DFT results

Task: estimate the PBE result for K2Ni3SiAs4 [C222].
Answer: net moment 0.00 μB/formula unit

Task: estimate the r2SCAN result for NbAuZn [P63/mmc].
Answer: net moment 0.00 μB/formula unit

Task: estimate the r2SCAN result for Ba2C3 (barium carbide) [I-43d].
Answer: net moment 0.00 μB/formula unit

Task: estimate the r2SCAN+U result for Cs3RbNi2O6 [Pm].
Answer: net moment 0.00 μB/formula unit

Q: What does PBE+U give for CsCo2F5 [Imma]?
A: The net moment is 0.00 μB/formula unit.

Task: estimate the MS2 result for RuMn3O8 (ruthenium manganese oxide) [Pm] (remark: not the ground state).
Answer: net moment 8.97 μB/formula unit

Task: estimate the PBE result for CrAsS [Pmn21].
Answer: net moment 0.00 μB/formula unit

Task: estimate the r2SCAN result for K2Hf(AsO4)2 [P-3].
Answer: net moment 0.00 μB/formula unit

Q: What does HSE06 give for LiBiCr4O8 (lithium bismuth chromium oxide) [Imm2]?
A: The net moment is 0.00 μB/formula unit.

Task: estimate the PBEsol result for Ni6Ag2Co3CuSn4 [Cm] (remark: another spin order may be lower).
Answer: net moment 2.91 μB/formula unit

Q: What does rev-vdW-DF2 give for Si2CS2 [I-4m2]?
A: The net moment is 0.00 μB/formula unit.

Task: estimate the PBEsol result for Sr3IrO6 (strontium iridium oxide) [Fm-3m] (remark: another spin order may be lower).
Answer: net moment 2.15 μB/formula unit